* monoclinic Zn₄Pt₂Y₃ [C2/m]: r2SCAN meta-GGA Y 4d orbital occupancy per atom 2.3, occupied Y 4d band center relative to the Fermi level -2.47 eV, Pt 5d orbital occupancy per atom 9.1, occupied Pt 5d band center relative to the Fermi level -3.42 eV, Zn 3d orbital occupancy per atom 9.9, occupied Zn 3d band center relative to the Fermi level -7.39 eV
* orthorhombic AlGaIr₂Ca₂ [Ibam]: r2SCAN meta-GGA Al 3p orbital occupancy per atom 2.1, occupied Al 3p band center relative to the Fermi level -3.91 eV
* Cs3NaAg2F9 [P-3m1]: r2SCAN meta-GGA Cs 5p orbital occupancy per atom 5.9, barycentre of the filled part of the Cs 5p band referenced to the valence band edge Ev -5.55 eV, Ag 4d orbital occupancy per atom 9.1, barycentre of the filled part of the Ag 4d band referenced to the valence band edge Ev -3.28 eV, F 2p orbital occupancy per atom 5.7, barycentre of the filled part of the F 2p band referenced to the valence band edge Ev -2.60 eV
* rhombohedral RhLaF₆ [R3̄]: r2SCAN meta-GGA F 2p orbital occupancy per atom 5.5, barycentre of the filled part of the F 2p band referenced to the valence band edge Ev -4.15 eV
* tetragonal IrFe₂W [I4̄m2]: r2SCAN meta-GGA W 5d orbital occupancy per atom 5.0, occupied W 5d band center relative to the Fermi level -3.32 eV, Fe 3d orbital occupancy per atom 6.7, occupied Fe 3d band center relative to the Fermi level -2.75 eV, Ir 5d orbital occupancy per atom 7.9, occupied Ir 5d band center relative to the Fermi level -3.72 eV
* orthorhombic Ru₃Dy₂Ge₅ [Ibam]: r2SCAN meta-GGA Ge 4p orbital occupancy per atom 2.7, occupied Ge 4p band center relative to the Fermi level -3.77 eV
* monoclinic PdRh₂CoLa₈ [P2/m]: r2SCAN meta-GGA Rh 4d orbital occupancy per atom 8.3, occupied Rh 4d band center relative to the Fermi level -2.91 eV, Pd 4d orbital occupancy per atom 9.2, occupied Pd 4d band center relative to the Fermi level -3.79 eV
* monoclinic InPtSr₃ [C2/m]: r2SCAN meta-GGA Pt 5d orbital occupancy per atom 9.5, occupied Pt 5d band center relative to the Fermi level -2.75 eV, In 5s orbital occupancy per atom 1.6, occupied In 5s band center relative to the Fermi level -5.12 eV, In 5p orbital occupancy per atom 2.9, occupied In 5p band center relative to the Fermi level -1.07 eV